DFT results

Task: estimate the PBEsol+SOC result for GaNiPt$_2$ (I4/mmm, tetragonal).
Answer: total magnetic moment 0.28 μB/formula unit